Computed values

Na$_4$OBr$_2$ (I4/mmm) by r2SCAN meta-GGA -> energy above hull (E$_{hull}$) 1 meV/atom, cohesive energy per atom 3.03 eV/atom, mass density 2.98 g cm⁻³